{"compound": "tetragonal LaOCl (001)/cubic NiAl (110) interface", "method": "r2SCAN+rVV10", "remark": "this method missed its lab check", "bulk static dielectric constant of the film material along the film normal": 10.5, "bulk-crystal electronic permittivity of the film material in the film's out-of-plane direction": 3.95}